DFT results

r²SCAN+U run on NaMo2O2(PO4)(P2O7) (space group P21/c) finished: EFG Vzz (Na) = 0.99 ×10²¹ V/m², EFG asymmetry parameter η at the Na site = 0.30, magnitude of the Na quadrupole coupling constant = 2.50 MHz, highest nuclear quadrupole resonance frequency of sodium = 1.27 MHz
r²SCAN run on Nb4AuC2 (space group Cmcm) finished: interband contribution to ε2 at 0.5 eV = 57, interband contribution to ε2 at 0.75 eV = 53, interband contribution to ε2 at 1 eV = 47, interband contribution to ε2 at 1.25 eV = 39, interband contribution to ε2 at 1.5 eV = 31, interband contribution to ε2 at 2 eV = 23
r²SCAN run on NbCo₂Cu (space group Fm3̄m, #225), Au_Cu defect, 1/8 substitution finished: DOS within ~0.4 eV of EF = 0.522 states/eV per atom
BEEF-vdW run on AlB2-type hafnium diboride finished: formation enthalpy = -1.01 eV/atom; vs lab value: formation enthalpy = -80 kcal/mol (298 K)
AM05 run on RuCo₄Ni₃ (space group Pmm2, #25) finished: DOS within ~0.2 eV of EF = 1.279 states/eV per atom, spin polarization around the Fermi energy = -34.51 %, highest spin moment of any atom = 1.701 Bohr magnetons
r²SCAN run on NiRh2Ir2 (space group Immm) finished: mean Ni spin moment together with the spin it induces in its surroundings = 0.42 Bohr magnetons
r²SCAN run on La₄Pt₂Bi (010) surface (space group Cmcm, #63), terminated by half a layer of La over La finished: work function = 2.73 eV
r²SCAN run on Cr₃NiSb₄ (space group P3̄m1, #164) finished: magnetisation μ0M = 0.32 T, spin polarization at the Fermi level = 51 %
r²SCAN+U+rVV10 run on Rb₃AgCo₂Cl₈ (space group P3̄m1, #164) finished: energy above the convex hull = 34 meV per atom, crystal density = 3.20 g/cm3
r²SCAN run on HfWMn₂ (space group P4/mmm, #123) finished: number of 5d electrons per hafnium atom in filled states = 3.2, EF-referenced center of mass of the occupied Hf 5d partial DOS = -2.53 eV, number of 5d electrons per tungsten atom in filled states = 4.9, EF-referenced center of mass of the occupied W 5d partial DOS = -3.29 eV, number of 3d electrons per manganese atom in filled states = 6.0, EF-referenced center of mass of the occupied Mn 3d partial DOS = -1.93 eV
r²SCAN run on LaRh₃SnB (space group Cmcm, #63) finished: total DOS at the Fermi energy calculated with SOC = 0.36 per eV per atom
r²SCAN+U run on NaFePO4 (space group Pnma) finished: calculated minimum vertical gap between the valence and conduction bands = 3.44 eV
r²SCAN run on WIr₄Al₃ (space group P4/mmm, #123) finished: mean atomic volume = 13.7 Å³ per atom
r²SCAN+rVV10 run on Rb₃TlAu₆Se₅ (space group P31m, #157) finished: calculated E_gap = 2.37 eV
HSE run on monoclinic gallium(III) oxide, Hᵢ–Va_O complex (remark: the atom fills the vacancy) finished: (3+/+) CTL above the VBM = 2.26 eV, (3+/+) CTL below the CBM = 1.92 eV
r²SCAN+rVV10 shifted to the HSE06 gap run on cesium hexachloroosmate (Cs₂OsCl₆) (space group I4/mmm, #139) finished: n(E ⊥ c) at 589 nm = 1.94, nc(589 nm) = 1.87